At the r²SCAN level, SrGa2Al in Pnma shows a reflectance at a wavelength of 450 nm of 56 %, a reflectance at a wavelength of 550 nm of 55 %, a reflectance at a wavelength of 633 nm of 50 % and a reflectance at a wavelength of 650 nm of 50 %.

According to r²SCAN, Al3 La1 Pd1 in I4̄m2, #119 has a reflectance at a wavelength of 450 nm of 56 %, a reflectance at a wavelength of 550 nm of 49 %, a reflectance at a wavelength of 633 nm of 49 % and a reflectance at a wavelength of 650 nm of 49 %.

At the r²SCAN level, LuMo6Se8 in R-3 shows a reflectance at a wavelength of 450 nm of 43 %, a reflectance at a wavelength of 550 nm of 44 %, a reflectance at a wavelength of 633 nm of 46 % and a reflectance at a wavelength of 650 nm of 44 %.

At the r²SCAN level, La1 Ni8 Sc3 in P3m1, #156 shows a reflectance at a wavelength of 450 nm of 58 %, a reflectance at a wavelength of 550 nm of 61 %, a reflectance at a wavelength of 633 nm of 61 % and a reflectance at a wavelength of 650 nm of 61 %.

At the r²SCAN level, Au2 Mn1 Pd1 in P4/mmm, #123 shows a reflectance at a wavelength of 450 nm of 48 %, a reflectance at a wavelength of 550 nm of 53 %, a reflectance at a wavelength of 633 nm of 56 % and a reflectance at a wavelength of 650 nm of 56 %.

At the r²SCAN level, LaPdCuSb2 in P4/nmm shows a reflectance at a wavelength of 450 nm of 52 %, a reflectance at a wavelength of 550 nm of 51 %, a reflectance at a wavelength of 633 nm of 54 % and a reflectance at a wavelength of 650 nm of 54 %.

According to r²SCAN, YPt2B2C in I4/mmm has a reflectance at a wavelength of 450 nm of 41 %, a reflectance at a wavelength of 550 nm of 38 %, a reflectance at a wavelength of 633 nm of 38 % and a reflectance at a wavelength of 650 nm of 39 %.

At the r²SCAN level, Cu10 Ni2 Y1 in Fmmm, #69 shows a reflectance at a wavelength of 450 nm of 59 %, a reflectance at a wavelength of 550 nm of 62 %, a reflectance at a wavelength of 633 nm of 62 % and a reflectance at a wavelength of 650 nm of 63 %.

According to r²SCAN, Ga2 La1 Sc1 Zn2 in P3̄m1, #164 has a reflectance at a wavelength of 450 nm of 46 %, a reflectance at a wavelength of 550 nm of 53 %, a reflectance at a wavelength of 633 nm of 50 % and a reflectance at a wavelength of 650 nm of 49 %.

At the r²SCAN level, Dy2 Mo3 Si4 in P2₁/c, #14 shows a reflectance at a wavelength of 450 nm of 47 %, a reflectance at a wavelength of 550 nm of 48 %, a reflectance at a wavelength of 633 nm of 49 % and a reflectance at a wavelength of 650 nm of 49 %.

At the r²SCAN level, P1 Te1 Ti2 in R3m, #160 shows a reflectance at a wavelength of 450 nm of 40 %, a reflectance at a wavelength of 550 nm of 40 %, a reflectance at a wavelength of 633 nm of 40 % and a reflectance at a wavelength of 650 nm of 41 %.

At the r²SCAN level, Al1 Mo2 Sc1 in F4̄3m, #216 shows a reflectance at a wavelength of 450 nm of 50 %, a reflectance at a wavelength of 550 nm of 47 %, a reflectance at a wavelength of 633 nm of 55 % and a reflectance at a wavelength of 650 nm of 55 %.